Compound; Symmetry; System; Method; Remark; Result
Sr7Zr(BO3)6; R-3, #148; Dy dopant on a Sr site, site 3a at 0 0 0; r2SCAN with HSE06 band edges; further charges may be stable; "zero phonon line (hole capture at charge 0) 4.43 eV; relaxation energy (hole capture at charge 0) 1.24 eV; mean phonon energy (hole capture at charge 0) 78 meV; lower bound on the Huang Rhys factor (hole capture at charge 0) 16.0; classical barrier to nonradiative capture (hole capture at charge 0) 2.05 eV; emission peak if radiative (hole capture at charge 0) 3.19 eV"
CsTe3Se; P-1, #2; -; r2SCAN+rVV10; -; energy of formation -0.47 eV per atom
Mg11Au4In9; Cmmm, #65; -; r²SCAN; -; "nearest neighbours (Mg–Au) 2.76 Å; nearest neighbours (Au–In) 2.94 Å; nearest neighbours (Mg–In) 3.05 Å"
glassy Zr33.33O66.67; -; Cu dopant on a Zr site, mean over sites; HSE06; "this method failed its lab check; a learned potential made the glass"; effective correlation energy U (charge -2) 2.15 eV
C15 HfCo2; -; -; r²SCAN; -; "wavelength (dip in reflectance) 740 nm; reflectance (dip in reflectance) 60 %"
glassy 40.8In2O3·35.2ZnO·23.9SiO2; -; -; r2SCAN+rVV10; a learned potential made the glass; "density 5.870 g/cm³; Young's modulus 96.619 GPa; mean coordination of the cations 4.992; mean bond length 2.046 Å; formation energy -1.987 eV/atom"
VRhZn; P4/nmm, #129; -3% biaxial strain in the (001) plane; GGA-PBEsol; doubtful: the average over energy may be far from the value at the Fermi level itself, and can even change the other way; density of states within about 0.2 eV of the Fermi level 0.738 states/eV per atom
Ti6Zn5Ga; Cmmm, #65; -; r²SCAN; -; "magnetisation 0.006 T; spin polarisation at Fermi level 5 %"
Sc2O2S; P63/mmc, #194; -; r²SCAN; -; "density 3.78 g/cm³; energy above competing phases -34 meV/atom; cohesive energy 6.68 eV/atom"
Rb2Hg3S4; Ibam; -; r2SCAN+rVV10; -; energy of formation -0.71 eV per atom
AgBiSCl2; Cmcm, #63; S vacancy, in the growth that favours it most; r2SCAN with HSE06 band edges; further charges may be stable; formation energy with Fermi level at valence band top (charge +2) -0.55 eV
Zr2RuPtSb2; I-42d; -; HSE06+SOC; -; undoped carriers of each sign (900 K) 1.2e+16 per cm³